| formula | symmetry | functional | result |
|---|---|---|---|
| B1 cadmium oxide | - | DFT (PBEsol) | cell volume 104.3 Å³; number of atoms in the cell 8 |
| Sr3Sc2Cu2O5S2 | I4/mmm | r2SCAN meta-GGA | cell volume (Z = 2) 429.2 Å³ |
| rhombohedral YBiTe₃ | No. 166 | r2SCAN+rVV10 | cell volume (hexagonal axes, Z = 6) 1051 Å³ |
| tetragonal dimanganese boride | No. 140 | r2SCAN meta-GGA | cell volume 110.3 Å³; number of formula units Z 4 |
| Mg2Cu3As | R-3m | vdW-DF-cx | cell volume (hexagonal axes, 18 atoms) 268.2 Å³ |
| rhombohedral MgGe(BO₃)₂ | No. 148 | r2SCAN meta-GGA | cell volume (hexagonal axes) 261.0 Å³; number of atoms in the cell 30; volume per atom 8.700 Å³ |
| RbV4O10 | P-1 | PBE0 | cell volume 418.5 Å³; number of atoms in the cell 30 |
| orthorhombic Sr₂Si₃Ge | No. 25 | r2SCAN meta-GGA | cell volume 145.0 Å³; number of formula units Z 1 |
| rhombohedral RhAl (rhodium aluminide) | No. 166 | DFT (PBEsol) | cell volume (hexagonal axes) 78.77 Å³; number of formula units Z 3; volume per atom 13.13 Å³ |
| La2PAs | P4/mmm | HSE06 hybrid DFT | cell volume 114.0 Å³; number of atoms in the cell 4 |
| orthorhombic Na₃GdO₃ | No. 47 | r2SCAN meta-GGA | cell volume (7 atoms) 107.7 Å³; volume per atom 15.39 Å³ |
| C8H16Br4S2Te | P21/c | r2SCAN+rVV10 | cell volume 770.7 Å³; number of formula units Z 2 |